At the r2SCAN+rVV10 level, P63/mmc BN (0001) grown on F-43m AlSb (111)B, fit 2 shows a work of separation of 0.324 J/m², a shortest film–substrate distance of 2.31 Å and a potential step due to the interface dipole of -1.38 eV.
According to r2SCAN+rVV10, P4/nmm PbBrF (001) grown on F-43m ZnTe (110) has a work of separation of 0.247 J/m², a shortest film–substrate distance of 2.83 Å and a potential step due to the interface dipole of 0.100 eV.
According to r2SCAN+rVV10, I-42d MgGeP2 (110) grown on Pnma YScO3 (100) has a work of separation of 1.48 J/m², a shortest film–substrate distance of 1.86 Å and a potential step due to the interface dipole of 1.20 eV.
According to r2SCAN+rVV10, P-3m1 Ta2C(0001) on I-42m Cu2ZnGeSe4(101) (remark: this method failed a lab check: work of separation) has a work of separation of 3.32 J/m².